La4SbO4I [P2/m] by r2SCAN+D4 → compression modulus 81 GPa
Sn3HgSbAs [P2_1/m] by r2SCAN+rVV10 → compression modulus 54 GPa